Task: estimate the r2SCAN result for Mg5Pd6Au (No. 71) (remark: metallic, and in good metals electrons carry most of the heat).
Answer: bulk/shear modulus ratio 2.46, longitudinal sound velocity 4.60 km/s, transverse sound velocity 2.36 km/s, Debye-averaged speed of sound 2.65 km/s, T_Debye 315 K and minimum phonon thermal conductivity 0.83 W/mK

Task: estimate the r²SCAN+rVV10 result for Tl5SbSe4Cl2 (No. 38).
Answer: convex hull distance ΔE_hull 58 meV atom⁻¹, crystal binding energy relative to isolated atoms 2.93 eV/atom, density 6.62 g/cm3 and formation energy per atom including spin-orbit coupling -0.536 eV/atom

Task: estimate the r²SCAN+U result for NiSc2TiO6 (No. 146).
Answer: stiffness coefficient c11 327 GPa, stiffness coefficient c12 165 GPa, stiffness coefficient c13 119 GPa, stiffness coefficient c33 260 GPa, stiffness coefficient c44 87.0 GPa and stiffness coefficient c14 7.0 GPa

Task: estimate the HISS result for the (100) Ru3RhAl4 surface (No. 139) (d_slab = 6.3 Å) (remark: doubtful).
Answer: average DOS within approximately ±0.2 eV of the Fermi level 0.265 states/eV per atom

Q: What does r²SCAN+rVV10 and r²SCAN give for AlSe (No. 186) (remark: signs depend on the cell's orientation)?
A: The piezoelectric strain constant d15 is -0.8 pC/N, the piezoelectric strain constant d31 is 0.0 pC/N and the piezoelectric strain constant d33 is 0.0 pC/N.

Task: estimate the PBEsol result for GaGeIO6 (No. 149).
Answer: harmonic mean of the directional hole effective masses 0.519 m_e, GH 43.90 GPa, Hill-averaged Young's modulus 116.0 GPa, elastic constant C11 223.3 GPa and elastic constant C12 125.9 GPa

Q: What does r2SCAN give for MnRuP (No. 62)?
A: The net magnetic moment μ is 0.00 μ_B/atom.

Q: What does r²SCAN+U give for MnAlO(PO4) (No. 14)?
A: The bulk/shear modulus ratio is 2.11, the longitudinal sound velocity is 6.57 km/s, the transverse sound velocity is 3.54 km/s, the Debye-averaged speed of sound is 3.95 km/s, the T_Debye is 499 K and the minimum phonon thermal conductivity is 1.4 W/mK.